Simulation summary

(112)-oriented Al2Fe8Si surface (space group C2/m), outermost layer Al2Fe8Si, subsurface Al2Fe8Si; r²SCAN; surface energy σ 2.13 J m-2
(112)-oriented GaMgAgSe3 surface (space group Cm); r²SCAN+rVV10; surface energy σ 0.51 J m-2